Simulation summary

According to SevenNet-0 (machine-learned potential), SbNbS<sub>4</sub> (space group Cmmm, orthorhombic) has a conventional cell volume (12 atoms) of 286.8 Å³.
According to B3LYP, antifluorite Mg<sub>2</sub>Ge (space group Fm-3m, cubic) has a conventional cell volume of 262.8 Å³ and a number of atoms in the cell of 12.
At the PET-OMAD-S (machine-learned potential) level, HfSn<sub>3</sub>O<sub>8</sub> (space group P-42m, tetragonal) shows a conventional cell volume of 135.4 Å³ and a number of atoms in the cell of 12.
According to EAM (force field), AgAl<sub>5</sub> (space group C2/m, monoclinic) has a conventional cell volume of 199.8 Å³ and a number of formula units Z of 2.
At the r²SCAN level, AlH3 (space group Fd-3m) shows a conventional cell volume (64 atoms) of 729.6 Å³.
According to r²SCAN, Ce<sub>2</sub>NbReN<sub>6</sub> (space group P2<sub>1</sub>/c, monoclinic) has a conventional cell volume of 245.0 Å³ and a number of atoms in the cell of 20.
According to MACE-MPA-0 (machine-learned potential), LiBaGaP2 (space group I-4m2) has a conventional cell volume (10 atoms) of 219.3 Å³ and a volume per atom of 21.93 Å³.
At the r²SCAN level, Fe2BiO (space group P21/m) shows a conventional cell volume of 147.6 Å³ and a number of atoms in the cell of 8.
At the rev-vdW-DF2 level, PbZnO2 (space group P4mm) shows a conventional cell volume (12 atoms) of 212.9 Å³.
According to SevenNet-0 (machine-learned potential), ZrSiO<sub>4</sub> (space group P2, monoclinic) has a conventional cell volume (18 atoms) of 297.6 Å³.
At the PBEsol level, Cd<sub>4</sub>Zn<sub>2</sub>Se<sub>5</sub>Te (space group Cm, monoclinic) shows a conventional cell volume (24 atoms) of 649.4 Å³.
According to PBEsol, Cd<sub>3</sub>CuSn<sub>2</sub>O<sub>8</sub> (space group Pm, monoclinic) has a conventional cell volume of 173.2 Å³ and a number of atoms in the cell of 14.